{"compound": "NaCl-type BaTe", "system": "under an applied pressure of 2 GPa", "method": "PBEsol", "orientation-averaged phonon thermal conductivity at room temperature [W/(m·K)]": 11.12, "isotopically pure lattice thermal conductivity κ_pure at room temperature, averaged over x, y and z [W/(m·K)]": 11.41}
{"compound": "calcium mercury zinc sulfide (CaHg2ZnS4)", "space_group": "P3m1", "method": "PET-OMAD-S (machine-learned potential)", "orientation-averaged phonon thermal conductivity at room temperature [W/(m·K)]": 0.830, "300 K lattice thermal conductivity (LTC) transverse to the c axis [W/(m·K)]": 1.077, "c-axis component of the lattice thermal conductivity tensor at room temperature [W/(m·K)]": 0.338, "isotopically pure lattice thermal conductivity κ_pure at room temperature, averaged over x, y and z [W/(m·K)]": 0.834}
{"compound": "cadmium arsenide (CdAs2)", "space_group": "I4_122", "system": "-0.8% strain applied along the [110] axis", "method": "PET-OMat-S (machine-learned potential)", "orientation-averaged phonon thermal conductivity at room temperature [W/(m·K)]": 1.958, "300 K lattice thermal conductivity (LTC) transverse to the c axis [W/(m·K)]": 1.455, "c-axis component of the lattice thermal conductivity tensor at room temperature [W/(m·K)]": 2.966, "isotopically pure lattice thermal conductivity κ_pure at room temperature, averaged over x, y and z [W/(m·K)]": 1.967}
{"compound": "sodium lithium telluride (Na7LiTe4)", "space_group": "P-43m", "method": "PBEsol", "remark": "doubtful", "orientation-averaged phonon thermal conductivity at room temperature [W/(m·K)]": 1.870, "isotopically pure lattice thermal conductivity κ_pure at room temperature, averaged over x, y and z [W/(m·K)]": 1.879}